Calculated properties

Q: What does B3LYP give for CsN₂V (Fd3̄m)?
A: The volume is 18.3 Å3/atom.